DFT results

## ordered Hf0.75Zr0.25O2 [P1], Al incorporated on the Hf sublattice, 1a (0, 0, 0), allowed μi giving the lowest defect ΔHf
r2SCAN with HSE06 band edges results
remark: further charges may be stable
ΔEf(q = +1) with the Fermi energy at the VBM: 1.68 eV
ΔEf(q = 0) with the Fermi energy at the VBM: 2.81 eV
ΔEf(q = -1) with the Fermi energy at the VBM: 3.87 eV

## Ba2YTaO6 [I4/m], K on Ba's site, in the growth that favours it most
r2SCAN with HSE06 band edges results
ΔEf(q = +1) with the Fermi energy at the VBM: 0.95 eV
ΔEf(q = 0) with the Fermi energy at the VBM: 1.18 eV
ΔEf(q = -1) with the Fermi energy at the VBM: 1.89 eV

## zinc gallium selenide (ZnGa2Se4) [P-42m], vacant Se site, at the allowed chemical potentials that minimize its formation energy
r2SCAN with HSE06 band edges results
remark: further charges may be stable
ΔEf(q = +2) with the Fermi energy at the VBM: 0.21 eV
ΔEf(q = +1) with the Fermi energy at the VBM: 1.37 eV
ΔEf(q = 0) with the Fermi energy at the VBM: 1.95 eV
ΔEf(q = -1) with the Fermi energy at the VBM: 3.98 eV
ΔEf(q = -2) with the Fermi energy at the VBM: 5.84 eV

## SrGa2O4 [P21/c], O vacancy, site 4e at 0.45 0.14 0.47, in the growth that favours it most
r2SCAN with HSE06 band edges results
remark: further charges may be stable
ΔEf(q = +2) with the Fermi energy at the VBM: -4.49 eV
ΔEf(q = +1) with the Fermi energy at the VBM: -1.90 eV
ΔEf(q = 0) with the Fermi energy at the VBM: 0.00 eV

## ZnBaAsF [P4/nmm], vacant F site, at the allowed chemical potentials that minimize its formation energy
r2SCAN with HSE06 band edges results
ΔEf(q = +1) with the Fermi energy at the VBM: -0.31 eV
ΔEf(q = 0) with the Fermi energy at the VBM: 0.69 eV

## Ge3TeSe2 [P3m1], Se-on-Ge antisite, 1b site at fractional coordinates 1/3, 2/3, 0.32, optimal growth conditions for forming this defect
r2SCAN+rVV10 with HSE06 band edges results
remark: further charges may be stable
ΔEf(q = 0) with the Fermi energy at the VBM: 1.28 eV
ΔEf(q = -2) with the Fermi energy at the VBM: 1.57 eV

## CaSnO3 [R-3], Sb on Sn's site, in the growth that favours it most
r2SCAN with HSE06 band edges results
ΔEf(q = +1) with the Fermi energy at the VBM: -3.20 eV
ΔEf(q = -1) with the Fermi energy at the VBM: 5.49 eV

## InGa7As8 [F-43m], As vacancy, site 16e at 0.13 0.13 0.13, in the growth that favours it most
r2SCAN with HSE06 band edges results
remark: further charges may be stable
ΔEf(q = +1) with the Fermi energy at the VBM: 1.37 eV

## Bi4Au3Sm3 [I-43d], interstitial H, at the allowed chemical potentials that minimize its formation energy
r2SCAN+rVV10 with HSE06 band edges results
ΔEf(q = +1) with the Fermi energy at the VBM: 1.12 eV
ΔEf(q = 0) with the Fermi energy at the VBM: 1.79 eV
ΔEf(q = -1) with the Fermi energy at the VBM: 2.62 eV

## CdSiSb2 [I-42d], P incorporated on the Si sublattice, at the allowed chemical potentials that minimize its formation energy
r2SCAN+rVV10 with HSE06 band edges results
remark: further charges may be stable
ΔEf(q = +1) with the Fermi energy at the VBM: 0.81 eV
ΔEf(q = 0) with the Fermi energy at the VBM: 1.47 eV
ΔEf(q = -1) with the Fermi energy at the VBM: 2.12 eV
ΔEf(q = -2) with the Fermi energy at the VBM: 3.27 eV
ΔEf(q = -3) with the Fermi energy at the VBM: 4.39 eV

## Ba2CaTe3 [P-3m1], K on Ba's site, in the growth that favours it most
r2SCAN+rVV10 with HSE06 band edges results
remark: further charges may be stable
ΔEf(q = +1) with the Fermi energy at the VBM: 1.20 eV
ΔEf(q = 0) with the Fermi energy at the VBM: 0.73 eV
ΔEf(q = -1) with the Fermi energy at the VBM: 0.94 eV

## MgCdO2 [Cm], Pr on Cd's site, site 2a at 0.51 0 0.51, in the growth that favours it most
r2SCAN with HSE06 band edges results
remark: further charges may be stable
ΔEf(q = +1) with the Fermi energy at the VBM: -1.75 eV

## TiSr6O8 [Fm-3m], N incorporated on the O sublattice, Wyckoff site 24e at 0.2, 0, 0, growth conditions giving the lowest defect formation energy
r2SCAN with HSE06 band edges results
remark: further charges may be stable
ΔEf(q = +3) with the Fermi energy at the VBM: -2.87 eV
ΔEf(q = +2) with the Fermi energy at the VBM: -1.16 eV
ΔEf(q = 0) with the Fermi energy at the VBM: 2.01 eV
ΔEf(q = -1) with the Fermi energy at the VBM: 3.92 eV

## ordered ZnTe0.5S0.5 [Cm], S-on-Zn antisite, 2a (0.23, 0, 0.75), allowed μi giving the lowest defect ΔHf
r2SCAN with HSE06 band edges results
ΔEf(q = +2) with the Fermi energy at the VBM: 2.90 eV
ΔEf(q = +1) with the Fermi energy at the VBM: 2.56 eV
ΔEf(q = 0) with the Fermi energy at the VBM: 2.78 eV
ΔEf(q = -1) with the Fermi energy at the VBM: 3.90 eV
ΔEf(q = -2) with the Fermi energy at the VBM: 5.04 eV

## Sn2BeMgAs4 [I-4], C incorporated on the As sublattice, at the allowed chemical potentials that minimize its formation energy
r2SCAN+rVV10 with HSE06 band edges results
ΔEf(q = 0) with the Fermi energy at the VBM: 3.02 eV
ΔEf(q = -1) with the Fermi energy at the VBM: 3.05 eV

## xenotime YPO4 [I41/amd], Cl on O's site, in the growth that favours it most
r2SCAN with HSE06 band edges results
ΔEf(q = +1) with the Fermi energy at the VBM: -0.95 eV
ΔEf(q = 0) with the Fermi energy at the VBM: 3.93 eV
ΔEf(q = -1) with the Fermi energy at the VBM: 8.04 eV